Calculations on SrAlSn (space group Imm2) with DFT (r2SCAN) yield a conventional cell volume of 345.7 Å³ and a number of formula units Z of 4. Calculations on Ag6NbSbSe6Te2 (space group R3m) with DFT (r2SCAN) yield a cell volume V (hexagonal axes, 48 atoms) of 1599 Å³. With DFT (r2SCAN), we obtain for LuWN3 (space group Pnma) a unit cell volume (20 atoms) of 229.2 Å³. With DFT (r2SCAN), we obtain for Pd2Au5AgHg (space group Cm) a volume of the conventional unit cell (Z = 2) of 311.0 Å³. With r2SCAN+D4, we obtain for BiAsO3 (space group Pc) a unit cell volume of 312.0 Å³ and a number of formula units Z of 4. With MACE-MPA-0 (machine-learned potential), we obtain for actinium nitride (space group P6_3mc) a unit cell volume of 100.2 Å³, a number of atoms in the cell of 4 and a volume per atom of 25.06 Å³. With PET-MAD-S 1.6 (machine-learned potential), we obtain for potassium tetrafluorogallate (space group I-4m2) a volume of the conventional unit cell of 188.4 Å³ and a number of formula units Z of 2. With N12, we obtain for MoRu (space group Pmma) a conventional cell volume (4 atoms) of 57.79 Å³. Calculations on Sc4Os6AlSi (space group P-3m1) with DFT (r2SCAN) yield a volume of the unit cell of 195.2 Å³, a number of formula units Z of 1 and a volume per atom of 16.27 Å³. Calculations on stannite-type CZTSe with HSE06+D3 yield a unit cell volume of 357.8 Å³ and a number of formula units Z of 2. Calculations on Mg3Mo (space group P-3m1) with DFT (r2SCAN) yield a unit cell volume of 76.48 Å³ and a number of formula units Z of 1. With DFT (r2SCAN), we obtain for Y12Ni4Cu3 (space group Immm) a volume of the unit cell of 910.1 Å³ and a number of atoms in the cell of 38. With PET-MAD-S 1.6 (machine-learned potential), we obtain for CrB-type nickel monoboride a cell volume (8 atoms) of 63.09 Å³ and a volume per atom of 7.886 Å³. Calculations on Ag5TeO5 (space group C2/m) with DFT (r2SCAN) yield a volume of the unit cell of 326.9 Å³ and a number of formula units Z of 2. With DFT (r2SCAN), we obtain for TiNb5C5 (space group Cm) a cell volume (22 atoms) of 264.9 Å³ and a volume per atom of 12.04 Å³. With DFT (LDA), we obtain for Rb2Ge2Cl3Br3 (space group P-4m2) a unit-cell volume of 287.6 Å³ and a number of formula units Z of 1. With SevenNet-l3i5 (machine-learned potential), we obtain for AuCu2Sn (space group Ama2) (remark: doubtful: it relaxed to a cell whose proportions differ from the given one's by over 8%) a cell volume V of 269.2 Å³ and a number of formula units Z of 4. Calculations on Hg3NF3 (space group Pm-3m) with DFT (LDA) yield a unit-cell volume of 106.5 Å³ and a number of atoms in the cell of 7. With PET-MAD-S 1.6 (machine-learned potential), we obtain for LaGaAsF (space group P4/nmm) a unit cell volume of 164.0 Å³ and a number of atoms in the cell of 8. Calculations on Zr6Al2P (space group P-62m) with DFT (r2SCAN) yield a unit cell volume of 184.2 Å³, a number of formula units Z of 1 and a volume per atom of 20.47 Å³. Calculations on Nb3VCr2Co2 (space group I4mm) with r2SCAN+rVV10 (remark: doubtful: a missing or small moment may come from starting with too little spin, or none) yield a volume of the unit cell of 218.4 Å³ and a number of atoms in the cell of 16. Calculations on KHg4As3 (space group P4/mmm) with WC yield a unit-cell volume (8 atoms) of 198.8 Å³ and a volume per atom of 24.85 Å³. With DFT (r2SCAN), we obtain for OsPdSb6 (space group C2/m) a volume of the conventional unit cell of 825.9 Å³ and a number of formula units Z of 4. Calculations on BaV13O18 (space group P1) with r2SCAN+U yield a volume of the unit cell of 345.9 Å³ and a number of formula units Z of 1.